Computed values

Task: estimate the GAM result for In3GaSe4 (space group Pm-3m) (remark: doubtful).
Answer: mixing energy relative to InSe and GaSe in the Fm-3m structure 2.753 meV atom⁻¹